rhombohedral Zn8Ga6Al [R-3, #148] by r2SCAN → distance to the convex hull 130 meV/atom, atomisation energy per atom 2.03 eV atom⁻¹, total DOS at the Fermi energy 0.29 per eV per atom, γ_bare 10.3 mJ/(mol K²), D_calc 6.37 g/cm^3
tetragonal PdNi4Cu4 [I4/mmm, #139], (001) face, 7.1 Å film by PBEsol+DMFT → Sommerfeld coefficient 223.74 mJ/(mol K²)
ZrTa4Mo [Amm2], -3% biaxial strain in the (010) plane by PBEsol+DMFT → Sommerfeld coefficient 20.226 mJ/(mol K²)
rhombohedral CaNi2Si [R-3m, #166] by r2SCAN → distance to the convex hull 9 meV/atom, atomisation energy per atom 4.55 eV atom⁻¹, total DOS at the Fermi energy 0.51 per eV per atom, γ_bare 4.80 mJ/(mol K²), D_calc 4.58 g/cm^3
Y3Ru2Au [P4/mmm] by PBEsol+DMFT → Sommerfeld coefficient 8.844 mJ/(mol K²)
monoclinic In4SbS8 [Cm, #8] by r2SCAN+rVV10 → distance to the convex hull 117 meV/atom, atomisation energy per atom 3.47 eV atom⁻¹, total DOS at the Fermi energy 0.05 per eV per atom, γ_bare 1.4 mJ/(mol K²), D_calc 4.26 g/cm^3, ΔHf (incl. SOC) -0.540 eV atom⁻¹
rhombohedral Hf3C2 [R-3m, #166] by r2SCAN → distance to the convex hull 32 meV/atom, atomisation energy per atom 7.76 eV atom⁻¹, total DOS at the Fermi energy 0.47 per eV per atom, γ_bare 5.55 mJ/(mol K²), D_calc 12.47 g/cm^3, ΔHf (incl. SOC) -0.899 eV atom⁻¹
orthorhombic La2PdSn4 [Amm2, #38] by r2SCAN → distance to the convex hull 7 meV/atom, atomisation energy per atom 4.37 eV atom⁻¹, total DOS at the Fermi energy 0.39 per eV per atom, γ_bare 6.44 mJ/(mol K²), D_calc 7.43 g/cm^3, ΔHf (incl. SOC) -0.800 eV atom⁻¹
tetragonal CdBi2 [I4/mmm, #139] by r2SCAN+rVV10 → distance to the convex hull 166 meV/atom, atomisation energy per atom 1.97 eV atom⁻¹, total DOS at the Fermi energy 0.44 per eV per atom, γ_bare 3.12 mJ/(mol K²), D_calc 9.41 g/cm^3, ΔHf (incl. SOC) 0.191 eV atom⁻¹
FeGe2 [I4/mcm], (100) surface, 11.6 Å film by PBEsol+DMFT → Sommerfeld coefficient 28.437 mJ/(mol K²)
tetragonal FrCu2F6 [I41/amd, #141] by r2SCAN → distance to the convex hull 0.0 meV/atom, total DOS at the Fermi energy 0.11 per eV per atom, γ_bare 2.34 mJ/(mol K²), D_calc 5.72 g/cm^3, ΔHf (incl. SOC) -2.126 eV atom⁻¹
non-crystalline Te-Ge (22 at.% Ge, balance Te) by r2SCAN+rVV10 (remark: a learned potential made the glass) → vibrational entropy at 300 K 5.87 k_B per atom, zero point energy EZP 19.1 meV/atom
Cr2Ni5Ir [Pbam] by r2SCAN → distance to the convex hull 29 meV/atom, atomisation energy per atom 4.70 eV atom⁻¹, total DOS at the Fermi energy 0.94 per eV per atom, γ_bare 17.68 mJ/(mol K²), D_calc 10.63 g/cm^3, ΔHf (incl. SOC) -0.035 eV atom⁻¹
monoclinic Zn2Sn3O8 [C2/m, #12] by r2SCAN → vibrational contribution to the entropy at 50 K 17 J/(mol K), vibrational contribution to the entropy at 100 K 62 J/(mol K), vibrational contribution to the entropy at 200 K 161 J/(mol K), vibrational contribution to the entropy at 298 K 248 J/(mol K), vibrational contribution to the entropy at 600 K 443 J/(mol K), vibrational contribution to the entropy at 1000 K 601 J/(mol K)
Li3NpTi2Se6 [C2/m] by r2SCAN → distance to the convex hull 39 meV/atom, atomisation energy per atom 4.30 eV atom⁻¹, total DOS at the Fermi energy 0.19 per eV per atom, γ_bare 5.5 mJ/(mol K²), D_calc 5.46 g/cm^3, ΔHf (incl. SOC) -1.477 eV atom⁻¹
tetragonal Ru2WGa [P4/mmm, #123] by r2SCAN → distance to the convex hull 25 meV/atom, atomisation energy per atom 6.06 eV atom⁻¹, total DOS at the Fermi energy 0.56 per eV per atom, γ_bare 5.28 mJ/(mol K²), D_calc 13.46 g/cm^3, ΔHf (incl. SOC) -0.203 eV atom⁻¹
rhombohedral Ti2Ta3 [R-3m, #166] by PBEsol+DMFT → Sommerfeld coefficient 20.740 mJ/(mol K²)
orthorhombic Ca2NiIrSb2 [Ibam, #72] by r2SCAN → distance to the convex hull 95 meV/atom, atomisation energy per atom 4.18 eV atom⁻¹, total DOS at the Fermi energy 0.43 per eV per atom, γ_bare 6.06 mJ/(mol K²), D_calc 7.12 g/cm^3, ΔHf (incl. SOC) -0.671 eV atom⁻¹
hexagonal niobium monosulfide (NbS) [P-6m2, #187], +0.75% biaxial strain in the (0001) plane by PBEsol+DMFT → Sommerfeld coefficient 3.782 mJ/(mol K²)
tetragonal La4ThN5 [I4/m, #87] by r2SCAN, harmonic, at constant volume → constant-volume heat capacity at 298 K (r2SCAN, harmonic approximation) 227 J/(mol K)
alpha-Sr2VO4, +2% biaxial strain in the (001) plane by PBEsol+DMFT → Sommerfeld coefficient 36.351 mJ/(mol K²)
tetragonal Rh4BeSi2 [P4/mmm, #123] by r2SCAN → distance to the convex hull 0.0 meV/atom, atomisation energy per atom 5.86 eV atom⁻¹, total DOS at the Fermi energy 0.28 per eV per atom, γ_bare 4.69 mJ/(mol K²), D_calc 8.88 g/cm^3
tetragonal Sr6As3O2 [I4/mmm, #139] by r2SCAN+rVV10 → distance to the convex hull 72 meV/atom, atomisation energy per atom 4.33 eV atom⁻¹, total DOS at the Fermi energy 0.50 per eV per atom, γ_bare 13.0 mJ/(mol K²), D_calc 4.42 g/cm^3
cubic iron (Fe) [Fm-3m, #225], at 7.5 GPa by PET-OMAD-S (machine-learned potential) → direction-averaged CLTE at 300 K 10.33 ppm/°C, average Grüneisen parameter at 300 K 2.708, Cp (300 K) 22.97 J/(mol K), S_298.15 23.69 J/(mol K); vs experiment: Fe (alpha, Im-3m) at ambient pressure: linear thermal expansion coefficient 11.7 10⁻⁶/K; Fe (bcc, Im-3m) at ambient pressure: Grüneisen parameter 1.6 (298 K, from expansion, compressibility and heat capacity); Fe (α, Im-3m) at ambient pressure: heat capacity 25.1 J/(mol K) (298.2 K), standard entropy 27.28 J/(mol K) (298 K)